Nowotny–Juza LiZnP by r2SCAN -> phonon entropy at 50 K 4.5 J/(mol K), phonon entropy at 100 K 18.6 J/(mol K), phonon entropy at 200 K 49.2 J/(mol K), phonon entropy at 298 K 73.2 J/(mol K), phonon entropy at 600 K 121.8 J/(mol K), phonon entropy at 1000 K 159.0 J/(mol K)